Computed values

At the r2SCAN+rVV10 level, potassium calcium bromide (space group Cmcm) shows a static relative permittivity of 6.2.